crystal, space group, system, functional, remark, result, measured
film of Ti5Al2C3(0001) on KErS2(0001), -, -, r²SCAN+rVV10, this method failed a lab check: work of separation, work of interfacial separation 0.32 J m⁻², -
LiAl(NH2)4, P21/c, -, r²SCAN+rVV10, -, energy above hull (E_hull) 0.0 meV per atom; cohesion energy 3.71 eV atom⁻¹; crystallographic density D_x 1.39 g/cc, -
Nb4Ti2Ba7O21, "R-3m, no. 166", -, r²SCAN, -, energy above hull (E_hull) 1 meV per atom; cohesion energy 6.47 eV atom⁻¹; crystallographic density D_x 6.14 g/cc, -
RuPdCaSi2, "I-4m2, no. 119", -, r²SCAN-L, -, volume 17 Å3/atom, -
Sr3PdBi2, Pnma, -, r²SCAN+rVV10, -, average QTAIM atomic volume of Sr 22.1 Å3; average QTAIM atomic volume of Pd 29.2 Å3; average QTAIM atomic volume of Bi 51.2 Å3, -
Ni2Fe3Co2, "R3m, no. 160", -, GGA-PBEsol, -, volume 10 Å3/atom, -
non-crystalline Hf0.56Sc0.33Si0.11O0.73N0.73, -, -, r²SCAN+rVV10, a learned potential made the glass, mass density ρ_m 7.39 g/cc, -
AgMg2AlTe4, I-42m, "Mg on Al's site, in the growth that favours it most", r²SCAN+rVV10 with HSE06 band edges, -, formation energy with the Fermi level at midgap 0.12 eV, -
Be2GeSiP4, I-4, self-trapped electron, r²SCAN, no self-trapped carrier was found, trapping energy 0.00 eV, -
Rb2PuB2O6, "R-3m, no. 166", -, r²SCAN, -, effective density of states in the valence band at room temperature 1.4e+20 cm⁻³; E(VB) − E(VB−1) in the spin channel of the valence-band maximum 0.29 eV; absolute energy difference between the majority- and minority-spin VBMs 0.91 eV, -
cotunnite (PbCl2), Pnma, -, B3LYP, -, calculated band gap 5.0 eV, "band gap = 4.88 eV (orthorhombic, 298 K)"
MgAg2SiSe4, "I-42m, no. 121", -, r²SCAN+rVV10, -, "κ_ph,a (300 K, r2SCAN BTE) 0.75 W m-1 K-1; lattice thermal conductivity along the b axis at room temperature (BTE, r2SCAN) 0.75 W m-1 K-1; lattice contribution to the c-axis thermal conductivity at room temperature from Boltzmann transport theory at the r2SCAN level 0.46 W m-1 K-1; phonon mean-free-path at a normalised accumulated thermal conductivity of 0.5 at room temperature (Peierls–Boltzmann equation, r²SCAN) 3.5 nm; isotopically pure average lattice thermal conductivity at room temperature (r2SCAN, BTE) 0.66 W m-1 K-1; relative weight of four-phonon processes in the scattering of heat-conducting phonons at room temperature (r2SCAN Boltzmann transport) 31.6 %", -
ferroelectric orthorhombic HfO2(100)/SrZn2As2(0001) junction, -, -, r²SCAN+rVV10 with HSE06 band edges, -, valence band offset ΔE_v (positive if lower in SrZn2As2) -4.24 eV; conduction band offset ΔE_c (positive if lower in SrZn2As2) 0.71 eV, -
NiIrZrMg, "F-43m, no. 216", -, PET-OMat-S (machine-learned potential), -, compression modulus 148 GPa, -
Sc2Zn2Bi2Ba3O5(101), "I4/mmm, no. 139", -, r²SCAN, -, E_vac − E_F 1.7 eV, -
Sn3FeY, "Cmmm, no. 65", -, r²SCAN, -, Sn 5p PDOS per atom integrated over occupied states 2.8; centroid of the occupied Sn 5p PDOS (E_F = 0) -3.16 eV, -
RhBr3, "P-31c, no. 163", -, r²SCAN+rVV10, -, energy above hull (E_hull) 0.0 meV per atom; cohesion energy 3.13 eV atom⁻¹; crystallographic density D_x 5.53 g/cc, "RhBr3 (monoclinic, C2/m): density = 5.56 g/cm³"
MnVWO6, P-1, -, r²SCAN+U, -, Weiss temperature θ_W 3.7 K, -
MgAs2O6, "P-31m, no. 162", -2.4% uniaxial strain along [11-20], AM05, without LO-TO splitting, ω_max(Γ) 743 cm^-1, -
CuRhTe4, "P2/m, no. 10", +1.6% uniaxial strain along [100], r²SCAN, -, minimum optical phonon frequency ω_min at the Γ point (imaginary modes negative) 57.83 cm^-1, -
Cu4Mo, "I4/mmm, no. 139", -, LDA, -, DOS within ~0.2 eV of E_F 0.411 states/eV per atom, -
Cu3PSe2S2, "C2, no. 5", -, r²SCAN, -, calculated band gap 0.7 eV, -
CsCeCl5, C2/c, -, r²SCAN+rVV10, -, E_f -2.3 eV atom⁻¹, -
Ga3Ni4Zr, "R-3m, no. 166", -, r²SCAN, -, principal EFG component V_zz at the Zr site -4.69 ×10²¹ V/m²; asymmetry parameter of the electric field gradient at Zr 0.00; Zr quadrupolar coupling magnitude 20.0 MHz; max. NQR freq. (Zr) 5.99 MHz, -